Simulation summary

Calculations on the (101) surface of Ag₂GaAlTe₄ (I4̄) (top layer Te, then Ga, from the bulk band edges) with HSE06 yield a surface ionization energy of 5.56 eV. Calculations on the (010) surface of BaTeO₄ (barium tellurate) (Pbcn) with r²SCAN yield a surface ionization energy of 5.33 eV. With HSE06, we obtain for the (0001) surface of LiTaO₂ (P6₃/mmc) (top layer half a plane of Li, then O, from the bulk band edges) (remark: The ionisation energy lies outside the usual range, so it may be wrong) a surface ionization energy of 1.34 eV. Calculations on the (102) surface of CdZnGe₂As₄ (I4̄2m) with r2SCAN+rVV10 yield a surface ionization energy of 5.05 eV. Calculations on the (01-15) surface of Ba2MnB6O12 (R-3) (ending in O over O, O and B, from the bulk band edges) with r2SCAN+U yield a surface ionization energy of 5.14 eV. With r2SCAN+rVV10, we obtain for the (001) surface of ZnInGaTe₃S (P1) (top layer half a plane of Ga, then 2 Te, from the bulk band edges) a surface ionization energy of 5.20 eV. With r2SCAN+U, we obtain for the (010) surface of Zn₂MnTa₂O₈ (C2/c) (top layer 4 O, then 2 O, from the bulk band edges) a surface ionization energy of 5.99 eV. Calculations on the (010) surface of Cs₂AuCuSe₂ (C2/m) (8.1 Å film) with PBEsol yield a surface ionization energy of 2.84 eV. Calculations on the (210) surface of ordered Mg₀.₁₂₅Cd₀.₈₇₅Te (F4̄3m) (top layer half a plane of Te, then MgCd₃, from the bulk band edges) with r2SCAN+rVV10 yield a surface ionization energy of 5.99 eV. Calculations on the (100) surface of BiMgO(AsO₄) (P1̄) (top layer BiO, then O, from the bulk band edges) with r²SCAN yield a surface ionization energy of 6.31 eV. Calculations on the (210) surface of LaInF₆ (Fm3̄m) (top layer F, then F and LaInF₂, from the bulk band edges) with HSE06 yield a surface ionization energy of 10.52 eV. Calculations on the (01-12) surface of B3O3N (R32) with r²SCAN yield a surface ionization energy of 6.61 eV.